Computed values

compound  symmetry  functional  remark  result
Pb(BF<sub>4</sub>)F  Cm, #8  DFT (r2SCAN)  -  total magnetic moment per formula unit 0.00 μB
BaFeSeO6  P312  DFT (PBEsol)  another spin order may be lower  total spin moment 2.00 μB/formula unit
VMgAs  Fmm2  DFT (PBEsol)  another spin order may be lower  magnetic moment per formula unit 0.76 μB
NaCuO<sub>2</sub>  Pnnm, #58  r2SCAN+U  -  total magnetic moment per formula unit 0.00 μB
CaCuP<sub>2</sub>O<sub>7</sub>  P2<sub>1</sub>/c, #14  B3LYP  in its own antiferromagnetic order  net magnetic moment 0.00 μB per formula unit
Pr2PtO4  I4/mmm  DFT (r2SCAN)  4f moments left out  total magnetic moment per formula unit 0.00 μB
Ti<sub>4</sub>ZnN<sub>2</sub>  Cmcm, #63  DFT (r2SCAN)  -  total spin moment 0.00 μB/formula unit
CeEu<sub>4</sub>S<sub>5</sub>  I4/mmm, #139  DFT (r2SCAN)  -  total spin moment per formula unit 1.18 μB
FeBi<sub>2</sub>O<sub>6</sub>  Pnnm, #58  LDA+U  another spin order may be lower  net moment per formula unit 2.50 μB
Hf<sub>2</sub>ON<sub>2</sub>H<sub>2</sub>  R-3m, #166  r2SCAN+D4  -  net moment per formula unit 0.00 μB
MgHfO<sub>3</sub>  R-3, #148  r2SCAN+rVV10  -  net moment 0.00 μB/formula unit
CsAlSi  P4/nmm, #129  DFT (r2SCAN)  -  magnetic moment 0.00 μB/formula unit